amorphous Hf69Si31 oxide | r2SCAN+rVV10 (remark: a learned potential made the glass) | vibrational entropy at 300 K: 2.23 k_B per atom | zero-point energy per atom: 78.9 meV per atom